Simulation summary

Task: estimate the r2SCAN result for tetragonal Al2 Hf1 Ti1 (P4/mmm).
Answer: N(E_F) 0.75 per eV per atom

Task: estimate the r2SCAN+rVV10 result for orthorhombic Ba1 I1 Sb1 (Cmcm).
Answer: N(E_F) 0.13 per eV per atom

Q: What does r2SCAN+rVV10 give for triclinic Cr1 Nb2 Se6 (P1̄)?
A: The N(E_F) is 0.17 per eV per atom.

Q: What does r2SCAN give for hexagonal Hf1 Ni2 P2 Y1 (P6₃/mmc)?
A: The N(E_F) is 0.40 per eV per atom.

Task: estimate the r2SCAN result for cubic Ag2 Ba1 Sr1 (Fm3̄m).
Answer: N(E_F) 0.79 per eV per atom